Calculated properties

CuAgCo2 (space group Pmma) / PBEsol+DMFT / Sommerfeld parameter γ 81.00 mJ/(mol K²)
In2Ti6N, (111) surface slab, thickness t ≈ 10 Å (ordered-cell indices), Al substitution at the outermost In sites / PBEsol+DMFT / Sommerfeld parameter γ 53.919 mJ/(mol K²)
TiCo4Pt (space group F-43m), -0.5% biaxial strain in the (111) plane / PBEsol+DMFT / Sommerfeld parameter γ 73.08 mJ/(mol K²)
Au3Mo (space group Pmmn) / PBEsol+DMFT / Sommerfeld parameter γ 25.732 mJ/(mol K²)